Computed values

Q: What does r2SCAN meta-GGA give for tetragonal CmMnAsO [No. 129]?
A: The separation of the two highest valence bands in the VBM spin channel is 0.00 eV.

Q: What does r2SCAN+U give for BaNi2Sn2O7 [I4/mmm]?
A: The separation of the two highest valence bands in the VBM spin channel is 0.00 eV.

Q: What does r2SCAN+U give for CoTa2O6 [P42/mnm]?
A: The separation of the two highest valence bands in the VBM spin channel is 0.00 eV.

Task: estimate the r2SCAN meta-GGA result for BaGdAuS3 [Cmcm].
Answer: separation of the two highest valence bands in the VBM spin channel 0.05 eV

Q: What does r2SCAN meta-GGA give for CaMnOSe [Pnma]?
A: The separation of the two highest valence bands in the VBM spin channel is 0.00 eV.

Q: What does r2SCAN meta-GGA give for orthorhombic Cu2MgO4 [No. 63]?
A: The separation of the two highest valence bands in the VBM spin channel is 0.25 eV.

Task: estimate the r2SCAN+U result for triclinic K2FeAlB2P4O16(OH)2 [No. 1].
Answer: separation of the two highest valence bands in the VBM spin channel 0.03 eV

Task: estimate the r2SCAN+U result for tetragonal Cu2MnO4 [No. 141].
Answer: separation of the two highest valence bands in the VBM spin channel 0.11 eV

Task: estimate the r2SCAN+U result for CaFeGe2O6 [P21/c].
Answer: separation of the two highest valence bands in the VBM spin channel 0.00 eV

Q: What does r2SCAN+U+rVV10 give for Sr2NiBr6 [P21/c]?
A: The separation of the two highest valence bands in the VBM spin channel is 0.07 eV.

Task: estimate the r2SCAN+U result for Li2UO3 [Cmmm].
Answer: separation of the two highest valence bands in the VBM spin channel 0.19 eV

Task: estimate the r2SCAN meta-GGA result for monoclinic Na5OsO6 [No. 12].
Answer: separation of the two highest valence bands in the VBM spin channel 1.25 eV